First-principles data

Within hybrid DFT (HSE06), HfTi4Mn (P-1, triclinic) is found to have a conventional cell volume (6 atoms) of 99.80 Å³. Within DFT (r2SCAN), Sr2IrPd3Ga4 (P-4m2, tetragonal) is found to have a unit-cell volume (Z = 1) of 195.9 Å³ and a volume per atom of 19.59 Å³.